DFT results

Task: estimate the r2SCAN+U result for CaScCr2O8 in I-4m2.
Answer: states at the Fermi level per eV per atom of its element (Ca 3d) 0.012, states at the Fermi level per eV per atom of its element (Sc 3d) 0.058, states at the Fermi level per eV per atom of its element (Cr 3d) 0.41 and states at the Fermi level per eV per atom of its element (O 2p) 0.096

Task: estimate the r2SCAN result for NbW3Mo8 in Cmmm.
Answer: states at the Fermi level per eV per atom of its element (Nb 4d) 0.40, states at the Fermi level per eV per atom of its element (W 5d) 0.35 and states at the Fermi level per eV per atom of its element (Mo 4d) 0.42

Q: What does r2SCAN+rVV10 give for La4SnAs2Se in P2/m?
A: The states at the Fermi level per eV per atom of its element (Se 4p) is 0.014.

Q: What does r2SCAN give for Hf2FeCu in Fm-3m?
A: The states at the Fermi level per eV per atom of its element (Hf 5d) is 0.67, the states at the Fermi level per eV per atom of its element (Fe 3d) is 0.55 and the states at the Fermi level per eV per atom of its element (Cu 3d) is 0.16.

Q: What does r2SCAN give for CuV2S4 in Fd-3m?
A: The states at the Fermi level per eV per atom of its element (Cu 3d) is 0.22, the states at the Fermi level per eV per atom of its element (V 3d) is 1.27 and the states at the Fermi level per eV per atom of its element (S 3p) is 0.22.

Task: estimate the r2SCAN result for Sr2Au4Ga3Ge in P-4m2.
Answer: states at the Fermi level per eV per atom of its element (Sr 4d) 0.41, states at the Fermi level per eV per atom of its element (Au 5d) 0.10, states at the Fermi level per eV per atom of its element (Ga 4s) 0.072, states at the Fermi level per eV per atom of its element (Ga 4p) 0.52, states at the Fermi level per eV per atom of its element (Ge 4s) 0.058 and states at the Fermi level per eV per atom of its element (Ge 4p) 0.35

Task: estimate the r2SCAN result for Rb3AgCd2F9 in P-3m1.
Answer: states at the Fermi level per eV per atom of its element (Ag 4d) 1.53, states at the Fermi level per eV per atom of its element (Cd 4d) 0.038 and states at the Fermi level per eV per atom of its element (F 2p) 0.12

Q: What does r2SCAN give for Pt4SnSb3 in Pmm2?
A: The states at the Fermi level per eV per atom of its element (Pt 5d) is 0.27, the states at the Fermi level per eV per atom of its element (Sn 5s) is 0.12, the states at the Fermi level per eV per atom of its element (Sn 5p) is 0.26, the states at the Fermi level per eV per atom of its element (Sb 5s) is 0.075 and the states at the Fermi level per eV per atom of its element (Sb 5p) is 0.36.

Task: estimate the r2SCAN result for Co6NiP4 in P-6m2.
Answer: states at the Fermi level per eV per atom of its element (Co 3d) 0.56, states at the Fermi level per eV per atom of its element (Ni 3d) 0.23 and states at the Fermi level per eV per atom of its element (P 3p) 0.10

Task: estimate the r2SCAN result for Ba2Sr6Ir in Fm-3m.
Answer: states at the Fermi level per eV per atom of its element (Ba 5d) 1.18, states at the Fermi level per eV per atom of its element (Sr 4d) 0.56 and states at the Fermi level per eV per atom of its element (Ir 5d) 0.095

Task: estimate the r2SCAN result for SrTaS3 in Pnma.
Answer: states at the Fermi level per eV per atom of its element (Sr 4d) 0.028, states at the Fermi level per eV per atom of its element (Ta 5d) 0.65 and states at the Fermi level per eV per atom of its element (S 3p) 0.059

Task: estimate the r2SCAN result for MnPd12Cu6 in R-3.
Answer: states at the Fermi level per eV per atom of its element (Mn 3d) 0.16, states at the Fermi level per eV per atom of its element (Pd 4d) 1.05 and states at the Fermi level per eV per atom of its element (Cu 3d) 0.24